Calculated properties

formula & space group & theory & remark & result \\
\hline
Hf$_{2}$AuGa$_{2}$ & P4/mbm & r2SCAN meta-GGA & - & volume of the unit cell 178.8 Å³; number of atoms in the cell 10 \\
BaO3 & Aea2 & r2SCAN meta-GGA & - & volume of the unit cell 268.2 Å³; number of formula units Z 4 \\
Pd$_{4}$Ag$_{3}$ & I4/mmm & HSE06 hybrid DFT & - & volume of the unit cell (Z = 2) 223.9 Å³ \\
BaCu$_{3}$Si & P4/nmm & SevenNet-0 (machine-learned potential) & - & volume of the unit cell (Z = 2) 193.6 Å³; volume per atom 19.36 Å³ \\
Ge$_{2}$Si & I4/mmm & PET-OMat-S (machine-learned potential) & - & volume of the unit cell 116.5 Å³; number of formula units Z 2; volume per atom 19.42 Å³ \\
Ti3Pd3GeSi2 & P-62m & OFR2 & - & volume of the unit cell 134.1 Å³; number of atoms in the cell 9 \\
Ta$_{4}$SiB & P4/mcc & r2SCAN meta-GGA & - & volume of the unit cell 177.0 Å³; number of atoms in the cell 12; volume per atom 14.75 Å³ \\
Cs2CuPuI6 & C2/m & r2SCAN+rVV10 & - & volume of the unit cell 840.6 Å³; number of formula units Z 2 \\
Ru$_{3}$Cu & Pmmm & r2SCAN meta-GGA & - & volume of the unit cell (4 atoms) 52.41 Å³; volume per atom 13.10 Å³ \\
Ti$_{2}$Pt$_{2}$NiCuZn$_{2}$ & P$\bar{4}$m2 & HSE06 hybrid DFT & - & volume of the unit cell (Z = 1) 112.1 Å³; volume per atom 14.01 Å³ \\
TiAuAl$_{2}$ & P4/mmm & r2SCAN+rVV10 & - & volume of the unit cell (4 atoms) 62.36 Å³ \\
Co$_{5}$Ir & P4/mmm & DFT (PBEsol) & - & volume of the unit cell 66.47 Å³; number of atoms in the cell 6 \\
BiGaO$_{3}$ & R$\bar{3}$ & r2SCAN+D3(BJ) & - & volume of the unit cell (hexagonal axes, 30 atoms) 438.1 Å³; volume per atom 14.60 Å³ \\
CsCeSeS & P$\bar{6}$m2 & r2SCAN+rVV10 & - & volume of the unit cell (8 atoms) 264.5 Å³ \\
ZrCrAs2 & P-3m1 & r2SCAN meta-GGA & - & volume of the unit cell 75.08 Å³; number of formula units Z 1 \\
ZrPdGe & Pnma & HSE06 hybrid DFT & - & volume of the unit cell (Z = 4) 204.3 Å³; volume per atom 17.02 Å³ \\
AgAu$_{3}$Al$_{4}$ & I4mm & EAM (force field) & doubtful: it relaxed to a cell whose proportions differ from the given one's by over 8% & volume of the unit cell (16 atoms) 279.3 Å³ \\
NiMoP & P$\bar{6}$2m & DFT (PBEsol) & - & volume of the unit cell (9 atoms) 114.8 Å³ \\
GeGaSbSe & P3m1 & r2SCAN+rVV10 & - & volume of the unit cell 109.2 Å³; number of atoms in the cell 4; volume per atom 27.30 Å³ \\
Sc$_{4}$Y$_{3}$N$_{7}$ & C2/m & PET-OMat-S (machine-learned potential) & - & volume of the unit cell (28 atoms) 362.4 Å³ \\
Y$_{4}$As$_{2}$Te$_{3}$ & P$\bar{6}$m2 & r2SCAN meta-GGA & - & volume of the unit cell (Z = 1) 285.8 Å³ \\
LaYH2I4 & C2/m & PET-OMat-S+D3(BJ) (machine-learned potential) & - & volume of the unit cell 871.6 Å³; number of formula units Z 4; volume per atom 27.24 Å³ \\
Ti$_{3}$IrN & Imma & r2SCAN meta-GGA & - & volume of the unit cell 271.4 Å³; number of formula units Z 4 \\
U$_{2}$ZnGa$_{3}$ & P6$_{3}$/mmc & r2SCAN meta-GGA & - & volume of the unit cell (Z = 2) 228.7 Å³ \\
rock-salt lanthanum monoantimonide & Fm$\bar{3}$m & B3LYP & - & volume of the unit cell 292.2 Å³; number of atoms in the cell 8 \\
CrPd$_{4}$ & I4/m & r2SCAN meta-GGA & not the ground state & volume of the unit cell (Z = 2) 148.3 Å³ \\
Ra$_{2}$BaCl$_{6}$ & P$\bar{3}$m1 & r2SCAN+rVV10 & - & volume of the unit cell 305.7 Å³; number of atoms in the cell 9; volume per atom 33.97 Å³ \\
AuAl & Pnma & DFT (PBEsol) & - & volume of the unit cell (8 atoms) 137.2 Å³; volume per atom 17.14 Å³ \\
Ra2PbCoO6 & I4/mmm & r2SCAN+U & - & volume of the unit cell 295.2 Å³; number of formula units Z 2; volume per atom 14.76 Å³ \\
CuAgGaBO$_{4}$ & I$\bar{4}$ & HISS & - & volume of the unit cell (Z = 2) 165.7 Å³; volume per atom 10.35 Å³ \\
tistarite (dititanium trioxide) & - & MACE-MPA-0 (a learned potential that was trained on PBE), at its own relaxed structure and not DFT's & - & volume of the unit cell (hexagonal axes, Z = 6) 316.8 Å³ \\
MgCdHg3Te5 & Imm2 & r2SCAN meta-GGA & - & volume of the unit cell (20 atoms) 702.4 Å³; volume per atom 35.12 Å³ \\